Computed values

monoclinic PrCOB (space group Cm); DFT-PBE; volume of the conventional unit cell 473.4 Å³; number of formula units Z 2; volume per atom 13.15 Å³
hexagonal NaCuHf(CN₂)₃ (space group P6₃); r2SCANh; conventional cell volume (24 atoms) 312.7 Å³
rhombohedral La₂Ni₃Ir (space group R3̄m); DFT (r2SCAN); cell volume V (hexagonal axes, Z = 3) 304.6 Å³
monoclinic dysprosium oxysulfate (space group C2/c); r2SCAN+rVV10; unit cell volume 415.1 Å³; number of formula units Z 4; volume per atom 11.53 Å³
monoclinic La₂Ni₄Sb₂CN (space group C2/m); DFT-PBEsol; volume of the unit cell 322.4 Å³; number of atoms in the cell 20; volume per atom 16.12 Å³
tetragonal Cs₂PdZnBr₆ (space group I4/mmm); hybrid DFT (HSE06); cell volume (Z = 2) 692.1 Å³; volume per atom 34.61 Å³
tetragonal V₂Ir₃Si (space group P4/mmm); TM; conventional cell volume (6 atoms) 80.07 Å³
rhombohedral Sb₂TeI (space group R3̄m); r2SCAN+rVV10; volume of the unit cell (hexagonal axes) 862.1 Å³; number of atoms in the cell 24; volume per atom 35.92 Å³
orthorhombic TaVGe (space group Pnma); r2SCAN+D3(BJ)-ATM; unit cell volume (12 atoms) 180.0 Å³; volume per atom 15.00 Å³
tetragonal LaMgPd₂Al (space group P4/nmm); DFT (r2SCAN); unit cell volume (10 atoms) 207.6 Å³
tetragonal Lu₂ZrWO₈ (space group I4̄2m); DFT (r2SCAN); unit cell volume 284.4 Å³; number of atoms in the cell 24
monoclinic Ca₄YScS₆ (space group C2/m); hybrid DFT (HSE06); unit cell volume (24 atoms) 514.0 Å³
tetragonal Mg₄AgAl₃ (space group P4/mmm); optB86b-vdW; volume of the conventional unit cell (Z = 1) 150.9 Å³; volume per atom 18.86 Å³
rhombohedral TaVWC₂ (space group R3m); DFT-PBEsol; cell volume (hexagonal axes, 15 atoms) 169.2 Å³
TaWSi2C4 (space group P3m1); revTPSS; unit cell volume (Z = 1) 94.66 Å³
orthorhombic SnGe₂HfO₈ (space group Cmm2); DFT-PBEsol; volume of the conventional unit cell (24 atoms) 260.2 Å³; volume per atom 10.84 Å³